Cs2NiRhS4 in P2/c, -1% uniaxial strain along [010]
functional: HSE12
remark: doubtful
calculated band gap: 0.29 eV

L21 VRu2Ga (110), 6.3 Å film
functional: GGA-PBEsol
calculated band gap: 0.00 eV

BaPtGa in P213
functional: GGA-PBEsol
calculated band gap: 0.00 eV

LaAs2 in P21/c
functional: GW (G0W0@HSE06)
calculated band gap: 0.53 eV

Mg3Si2 in P4/mbm
functional: r2SCAN+SOC
calculated band gap: 0.00 eV

Pt2Co3Rh in Pmm2
functional: GGA-PBEsol
calculated band gap: 0.00 eV

Tl3Mn2PuSe6 in C2/m
functional: r2SCAN+rVV10
calculated band gap: 0.00 eV

C8H8O2Te2 in P-1, -1% biaxial strain in the (001) plane
functional: DFT-LDA
calculated band gap: 0.59 eV

ZB indium arsenide
functional: HSE06 hybrid DFT
calculated band gap: 0.43 eV
measured: band gap = 0.36 eV (zinc blende)

cerium formate in R3m
functional: HSE06 hybrid DFT
calculated band gap: 4.33 eV

AgAu2Sc2InO6 in C2/m
functional: G0W0 with spin-orbit coupling
calculated band gap: 1.98 eV

boron diselenide in P21/c
functional: HSE06 hybrid DFT
calculated band gap: 2.61 eV

ordered SrSn0.75Si0.25 in Pmm2, +3% uniaxial strain along [001]
functional: HSE06 hybrid DFT
calculated band gap: 0.00 eV

LiSc2TaO6 in R3
functional: HSE06 hybrid DFT
calculated band gap: 6.00 eV

BeSSe (10.8% Se) in F-43m, random-alloy phase
functional: HSE06 hybrid DFT
calculated band gap: 3.95 eV

La3Al4 in Cmcm
functional: r2SCAN meta-GGA
calculated band gap: 0.00 eV

Ag5AuIn2 in I4/mmm
functional: HSE06 hybrid DFT
calculated band gap: 0.00 eV

Cu2HgPbSSe3 in Cm, on the lattice of Cu2HgGeSSe3
functional: DFT-LDA
calculated band gap: 0.00 eV

BaPtZn in P63/mmc, +2% uniaxial strain along [11-20]
functional: HSE06 hybrid DFT
calculated band gap: 0.00 eV

In2Se in P-3m1
functional: HSE06 hybrid DFT
calculated band gap: 0.00 eV

BaPbSe2 in Pmm2
functional: r2SCAN+rVV10
calculated band gap: 1.41 eV

TlMgInI2Br4 in C2
functional: MS2
calculated band gap: 2.47 eV

Ag2Al3 in P-1
functional: r2SCAN meta-GGA
calculated band gap: 0.00 eV

Na10O3Cl4 in I4/mmm
functional: HSE06 hybrid DFT
calculated band gap: 3.57 eV